Calculated properties

According to PBEsol, Ca5Pt2 (C2/c, monoclinic) has a volume of the unit cell (Z = 4) of 783.9 Å³.
According to PBEsol, Ge2SnS2Se (Imm2, orthorhombic) has a volume of the unit cell (12 atoms) of 258.7 Å³ and a volume per atom of 21.56 Å³.
At the PBEsol level, Ca5MgTe5S (Cm, monoclinic) shows a volume of the unit cell (Z = 2) of 693.9 Å³.
At the r2SCAN level, CrCoZn2 (P4mm, tetragonal) shows a volume of the unit cell of 51.28 Å³, a number of atoms in the cell of 4 and a volume per atom of 12.82 Å³.